formula; symmetry; system; functional; remark; result
BaZnSn; P4/nmm; -; r2SCAN meta-GGA; -; bulk modulus 34 GPa
(1 1 0) CuZn2AlSe4 surface; I-42m; outermost layer CuAlSe2, subsurface Zn2Se2, from the bulk band edges; r2SCAN meta-GGA; -; surface ionization energy 5.3 eV
La4Pt3Au; Pmm2; -; r2SCAN meta-GGA; -; "mean Bader basin volume (La) 22.2 Å³; mean Bader basin volume (Pt) 29.6 Å³; mean Bader basin volume (Au) 29.6 Å³"
K3Pu2ZrTe6; C2/m; -; r2SCAN+rVV10; -; "energy above hull 3 meV/atom; cohesive energy 3.96 eV/atom; density 5.79 g/cm³; formation energy with spin-orbit coupling -1.336 eV/atom"
YScO2Se; P21/m; Mn at the Sc position; HSE06 hybrid DFT; -; "transition level above valence band (0/-1) 0.81 eV; transition level below conduction band (0/-1) 2.44 eV"
Cu2ZnGeTe4(001) [I-4]/BN(100) [F-43m] heterointerface; -; -; r2SCAN+rVV10 with HSE06 band edges; -; "valence offset (film less substrate) 1.30 eV; conduction offset (film less substrate) -4.11 eV"
K2PdP2S6; Pnma; -; HSE06 hybrid DFT; -; theoretical band gap 2.2 eV
CsAgTe; C2/m; -; r2SCAN+rVV10; -; "density 5.44 g/cm³; energy above competing phases 18 meV/atom; cohesive energy 2.91 eV/atom"
Mo2B(211) [I4/mcm]/BaZrO3(100) [Pm-3m]; -; -; r2SCAN+rVV10; this method failed a lab check: work of separation; work of separation 1.87 J/m²
Ba3SrOs2O9; P-3m1; -; r2SCAN meta-GGA; -; "electron density of states mass 3.7 m_e; effective density of conduction states at 300 K 1.8e+20 per cm³; distance to the next conduction band of its spin 0.21 eV; hole mass 2.6 m_e; hole density of states mass 6.3 m_e; effective density of valence states at 300 K 4e+20 per cm³"
CsCu2IBrCl; P21/m; -; r2SCAN+rVV10; -; "electrons per atom (filled shells, Cs 5p) 6.0; band centre from the valence band top (filled shells, Cs 5p) -8.33 eV; electrons per atom (filled shells, Cu 3d) 9.9; band centre from the valence band top (filled shells, Cu 3d) -1.32 eV; electrons per atom (filled shells, I 5p) 5.4; band centre from the valence band top (filled shells, I 5p) -3.57 eV"
Ba3SrNb2O9; P-3m1; free holes; r2SCAN with spin–orbit coupling; -; "Seebeck coefficient at 600 K (doping 1e+18 per cm³) 834 μV/K; Seebeck coefficient at 600 K (doping 1e+19 per cm³) 636 μV/K; Seebeck coefficient at 600 K (doping 1e+20 per cm³) 438 μV/K; Seebeck coefficient at 600 K (doping 1e+21 per cm³) 242 μV/K"